DFT results

When Ta3V2Ge3 in P6_3/mcm is calculated with r2SCAN, the logarithmic volume derivative of the magnetic moment is 19.0 and the bulk modulus is 185 GPa.
We ran r2SCAN on ordered Ba0.25Sr0.75SnO3 in Pm and found that its crystal density is 6.57 g/cm^3, its signed distance to the hull of all other phases (positive above) is 10 meV per atom and its cohesion energy is 5.19 eV/atom.
When ordered CsK0.5Rb0.5AuP in Pm is calculated with HSE06 (remark: doubtful: it includes the strain energy of another functional's geometry), the mixing enthalpy with respect to P21/m CsRbAuP and P21/m CsKAuP is 0.765 meV per atom.
When Ba2Pt2In in C2/c is calculated with r2SCAN, the rigidity modulus is 22.0 GPa, the modulus of elasticity in tension is 58.7 GPa, the Poisson's coefficient ν is 0.33, the crystal density is 9.37 g/cm^3, the bulk modulus is 57.6 GPa and the Ranganathan–Ostoja-Starzewski anisotropy index is 0.25.
We ran TASK on ordered Ga0.2Al0.8Sb in I-4m2 and found that its m_e* is 0.21 mₑ.
We ran r2SCAN+rVV10 on Rb2LiRuBr6 in C2/m and found that its ΔE_f is -1.3 eV/atom.
We ran r2SCAN on MoCo3Ni4 in I4/mmm and found that its ΔE_f is 0.1 eV/atom.
We ran r2SCAN on SrBi2SnO6 in R3 and found that its energy above hull (E_hull) is 87 meV per atom, its cohesion energy is 4.46 eV/atom, its crystal density is 7.65 g/cm^3 and its E_form (SOC) is -1.701 eV/atom.
When NaPbMnBr5 in C2/c is calculated with r2SCAN+U+rVV10, the minimum manganese–bromine bond distance d_min is 2.50 angstrom, the minimum sodium–bromine bond distance d_min is 2.92 angstrom and the minimum lead–bromine bond distance d_min is 2.95 angstrom.
When MgTaNbO6 in P21212 (at 600 K) is calculated with r2SCAN, the frequency below which phonons contribute 50% of κ_L in 100 nm grains is 69 1/cm and the frequency below which phonons contribute 90% of κ_L in 100 nm grains is 277 1/cm.
We ran PBEsol on Co2CuAl3 in Cmmm and found that its ΔE_f is -0.5 eV/atom.
We ran r2SCAN+rVV10 with HSE06 band edges on a Ca2Ta2O7 (110) [Fd-3m]/CdS (110) [F-43m] stack and found that its VBM of the film relative to the substrate is 0.33 eV and its CBM of the film relative to the substrate is 1.93 eV.
We ran r2SCAN on ZrAgAuZn in F-43m and found that its DOS at E_F is 0.34 per eV per atom.
We ran HSE06 on CaLaMo2O6 in Pm and found that its maximum absolute local magnetic moment on Mo (atomic-sphere integration) is 1.58 μB.
We ran r2SCAN on Au8Zn in I4/mmm and found that its real part ε_1 of the complex permittivity for 633 nm light is -14 and its imaginary part of the dielectric constant at a wavelength of 633 nm is 3.5.
When a Nd (0001) [P6_3/mmc]/TaN (100) [Fm-3m] stack is calculated with r2SCAN+rVV10, the ideal work of separation (W_sep) is 2.60 J/m², the closest atomic contact across the interface is 2.42 angstrom and the work function difference (film minus the substrate) is 0.311 eV.